Formula; Symmetry; System; Theory; Remark; Result
MgHfRuRh; F-43m; -; r2SCAN; -; "nearest neighbours (Hf–Ru) 2.74 Å; nearest neighbours (Mg–Rh) 2.74 Å; nearest neighbours (Mg–Ru) 2.74 Å"
CdZn5SSe5; P3m1; Ga substitutional on Zn (GaZn) (site 1 of 5), 1 in every 15 substituted; SOGGA; doubtful: the moment doesn't fit the electron count, so bands are partly filled on this k-mesh; "net spin moment of the cell 0.875 μB; largest spin moment on one atom 0.198 μB"
AgMgVO4; I-4; -; r2SCAN; signs depend on the cell's orientation; "piezoelectric strain coefficient (d14) -8.9 pC/N; piezoelectric strain coefficient (d15) 0.8 pC/N; piezoelectric strain coefficient (d31) 4.5 pC/N; piezoelectric strain coefficient (d36) -18.0 pC/N"
Pt3Pd2Cu; P-3m1; -; EAM (force field); -; volume 14.2 Å³/atom
ReTe2; -; (001) slab, ~13 Å thick; LDA; -; density of states within about 0.2 eV of the Fermi level 0.610 states/eV per atom
Mg2C3; C2/m; -; r2SCAN; -; lowest optical phonon at the zone centre (negative if imaginary) 232.5 cm⁻¹
Be4TeSe3; P-43m; temperature: 300; r2SCAN+rVV10; -; "lattice thermal conductivity in its best direction at 300 K by the Boltzmann equation in r2SCAN 49.59 W/(m K); mean lattice thermal conductivity with one isotope of each element at 300 K by the Boltzmann equation in r2SCAN 76.43 W/(m K); share of the heat-carrying phonons' scattering that is by four-phonon collisions at 300 K by the Boltzmann equation in r2SCAN 5.9 %; free path beyond which half of the heat is carried at 300 K by the Boltzmann equation in r2SCAN 144.8 nm; lattice thermal conductivity along a at 300 K by the Boltzmann equation in r2SCAN 49.59 W/(m K); lattice thermal conductivity along b at 300 K by the Boltzmann equation in r2SCAN 49.59 W/(m K)"
Sr2CoTaO6; Fm-3m; (111) facet, top layer a half layer of Co, then SrO3, from the bulk band edges; HSE06; -; surface ionization energy 5.88 eV
LiMnPO4; Pnma; -; r2SCAN + spin-orbit coupling; -; "magnetic anisotropy constant 0.055 MJ/m³; magnetic anisotropy energy 0.026 meV per magnetic atom"
Ca2Er3Te6; C2/m; -; r2SCAN; -; "plasma energy in r2SCAN 2.68 eV; resistivity at 300 K of a square wire 8 nm wide in r2SCAN 79.2 μΩ cm; phonon-limited resistivity at 77 K by Ziman's formula in r2SCAN 6.95 μΩ cm; Drude lifetime of the electrons at 300 K in r2SCAN 19.4 fs; rise of the phonon-limited resistivity with temperature at 300 K in r2SCAN 0.348 % per K; ratio of the highest to the lowest resistivity by direction in r2SCAN 1.24"
Tl2Pb(SeO4)2; R-3m; (0001) facet, top layer Tl, then 3 O, from the bulk band edges; r2SCAN+rVV10; -; surface ionization energy 6.09 eV
zircon-type LuVO4; I41/amd; -; r2SCAN; -; "electron Frohlich coupling 2.66; electron polaron binding 167 meV; electron polaron mass 2.1 m_e; hole Frohlich coupling 6.26; mean longitudinal polar phonon 60 meV"
RuAl5; I4/mcm; -; PBEsol; without LO-TO splitting; highest zone-center phonon frequency 450 cm-1
ordered Sn0.5Ge0.5Se; R-3m; under uniaxial strain of +1% in the [11-20] direction; LDA; -; computed band gap 0.00 eV
Sr4Ru6O18Cl; I23; -; r2SCAN; -; "states at the Fermi level per eV per atom of its element (Sr 4d) 0.014; states at the Fermi level per eV per atom of its element (Ru 4d) 0.66; states at the Fermi level per eV per atom of its element (Cl 3p) 0.004; states at the Fermi level per eV per atom of its element (O 2p) 0.096"
AgZn3InS5; P1; -; r2SCAN + spin-orbit coupling; -; "undoped Seebeck coefficient (best conducting, 900 K) -799 μV/K; undoped Seebeck coefficient (second, 900 K) -701 μV/K; undoped Seebeck coefficient (third, 900 K) -902 μV/K"
Mg2Ni; I4/mmm; -; r2SCAN; -; "magnetisation 0.078 T; spin polarisation at Fermi level -9 %"
α-LiAlO2; -; -; evGW0 from r2SCAN; -; least direct gap by evGW0 10.57 eV
Si2Se; Cmcm; H at an interstitial site (H_i), defect formation energy minimized over growth conditions; r2SCAN+rVV10 with HSE06 band edges; -; formation energy with Fermi level in mid gap 1.66 eV
C6H20I4N2O2Pb; P21/c; -; r2SCAN+rVV10; -; "energy above hull 76 meV/atom; cohesive energy 3.76 eV/atom; density 3.28 g/cm³; formation energy with spin-orbit coupling -0.406 eV/atom"
Y3RhPd2Sn3; P-62m; (10-10) surface, 13.0 Å film; PBEsol; -; surface energy 1.46 J/m2
Gd3MnAlS7; P63; at 300 K; r2SCAN; -; "lattice thermal conductivity within one 100 nm grain (a) 1.0 W/(m K); lattice thermal conductivity within one 100 nm grain (b) 1.0 W/(m K); lattice thermal conductivity within one 100 nm grain (c) 1.6 W/(m K)"
CrUMoO6; P-31c; -; r2SCAN+U; -; "energy above hull 133 meV/atom; density 7.42 g/cm³"
CaTa4O11; P6322; calculated at 600 K; r2SCAN; -; "median free path (heat carriers) 10 nm; median speed (heat carriers) 2.8 km/s; median lifetime (heat carriers) 2.4 ps"